First-principles data

Cs2 H1 P1 Zn1 (space group No. 11) | r2SCAN+rVV10 shifted to the HSE06 gap | n(0) 2.28 | electronic dielectric constant 5.21 | real refractive index (589 nm) 2.61 | Δn (long-wavelength limit) 0.353 | double refraction for 589 nm light 0.712 | direct absorption onset at α = 1 μm⁻¹ 2.30 eV